DFT results

We ran r²SCAN on triclinic SrAu10Zn2 (P-1) and found that its average DOS within approximately ±0.4 eV of the Fermi level is 0.271 states/eV per atom.
We ran HSE06 on Au5Ag2Al (Pbam) and found that its average DOS within approximately ±0.4 eV of the Fermi level is 0.212 states/eV per atom.